In(SeO3)F (P-1); DFT-r2SCAN; vibrational contribution to the free energy at 50 K: 62 meV/atom; vibrational contribution to the free energy at 100 K: 59 meV/atom; vibrational contribution to the free energy at 200 K: 47 meV/atom; vibrational contribution to the free energy at 298 K: 26 meV/atom; vibrational contribution to the free energy at 600 K: -74 meV/atom; vibrational contribution to the free energy at 1000 K: -261 meV/atom
Ruddlesden–Popper Nd2O5S2Ti2; DFT-r2SCAN; vibrational contribution to the free energy at 50 K: 56 meV/atom; vibrational contribution to the free energy at 100 K: 55 meV/atom; vibrational contribution to the free energy at 200 K: 44 meV/atom; vibrational contribution to the free energy at 298 K: 25 meV/atom; vibrational contribution to the free energy at 600 K: -71 meV/atom; vibrational contribution to the free energy at 1000 K: -255 meV/atom
Ag2CuMnO4 (P2/m); r2SCAN+U; vibrational contribution to the free energy at 50 K: 60 meV/atom; vibrational contribution to the free energy at 100 K: 57 meV/atom; vibrational contribution to the free energy at 200 K: 46 meV/atom; vibrational contribution to the free energy at 298 K: 26 meV/atom; vibrational contribution to the free energy at 600 K: -71 meV/atom; vibrational contribution to the free energy at 1000 K: -256 meV/atom
C2H12ClNNa2O8P2 (P21/m); r2SCAN+rVV10; vibrational contribution to the free energy at 50 K: 184 meV/atom; vibrational contribution to the free energy at 100 K: 183 meV/atom; vibrational contribution to the free energy at 200 K: 177 meV/atom; vibrational contribution to the free energy at 298 K: 166 meV/atom; vibrational contribution to the free energy at 600 K: 108 meV/atom; vibrational contribution to the free energy at 1000 K: -9 meV/atom
Co(NH3)2Cl2 (C2/m); r2SCAN+U+rVV10; vibrational contribution to the free energy at 50 K: 200 meV/atom; vibrational contribution to the free energy at 100 K: 198 meV/atom; vibrational contribution to the free energy at 200 K: 188 meV/atom; vibrational contribution to the free energy at 298 K: 173 meV/atom; vibrational contribution to the free energy at 600 K: 101 meV/atom; vibrational contribution to the free energy at 1000 K: -36 meV/atom
HgIn4P4S (R3m); r2SCAN+rVV10; vibrational contribution to the free energy at 50 K: 35 meV/atom; vibrational contribution to the free energy at 100 K: 30 meV/atom; vibrational contribution to the free energy at 200 K: 9 meV/atom; vibrational contribution to the free energy at 298 K: -22 meV/atom; vibrational contribution to the free energy at 600 K: -159 meV/atom; vibrational contribution to the free energy at 1000 K: -399 meV/atom
CrO6WY (Pna2_1, No. 33); r2SCAN+U; vibrational contribution to the free energy at 50 K: 73 meV/atom; vibrational contribution to the free energy at 100 K: 72 meV/atom; vibrational contribution to the free energy at 200 K: 65 meV/atom; vibrational contribution to the free energy at 298 K: 51 meV/atom; vibrational contribution to the free energy at 600 K: -26 meV/atom; vibrational contribution to the free energy at 1000 K: -184 meV/atom
C8H4O4Sn (C2, No. 5); r2SCAN+rVV10; vibrational contribution to the free energy at 50 K: 173 meV/atom; vibrational contribution to the free energy at 100 K: 171 meV/atom; vibrational contribution to the free energy at 200 K: 164 meV/atom; vibrational contribution to the free energy at 298 K: 153 meV/atom; vibrational contribution to the free energy at 600 K: 96 meV/atom; vibrational contribution to the free energy at 1000 K: -20 meV/atom
GeSi (C2/m, No. 12); DFT-r2SCAN; vibrational contribution to the free energy at 50 K: 48 meV/atom; vibrational contribution to the free energy at 100 K: 46 meV/atom; vibrational contribution to the free energy at 200 K: 33 meV/atom; vibrational contribution to the free energy at 298 K: 12 meV/atom; vibrational contribution to the free energy at 600 K: -94 meV/atom; vibrational contribution to the free energy at 1000 K: -292 meV/atom
CrMoS4 (P-6m2); r2SCAN+rVV10; vibrational contribution to the free energy at 50 K: 53 meV/atom; vibrational contribution to the free energy at 100 K: 52 meV/atom; vibrational contribution to the free energy at 200 K: 43 meV/atom; vibrational contribution to the free energy at 298 K: 25 meV/atom; vibrational contribution to the free energy at 600 K: -69 meV/atom; vibrational contribution to the free energy at 1000 K: -251 meV/atom
GeS2Sr (Pm, No. 6); DFT-r2SCAN; vibrational contribution to the free energy at 50 K: 31 meV/atom; vibrational contribution to the free energy at 100 K: 27 meV/atom; vibrational contribution to the free energy at 298 K: -23 meV/atom; vibrational contribution to the free energy at 600 K: -158 meV/atom; vibrational contribution to the free energy at 1000 K: -398 meV/atom
B3KO6Zn (P-1, No. 2); DFT-r2SCAN; vibrational contribution to the free energy at 50 K: 106 meV/atom; vibrational contribution to the free energy at 100 K: 104 meV/atom; vibrational contribution to the free energy at 200 K: 96 meV/atom; vibrational contribution to the free energy at 298 K: 82 meV/atom; vibrational contribution to the free energy at 600 K: 11 meV/atom; vibrational contribution to the free energy at 1000 K: -133 meV/atom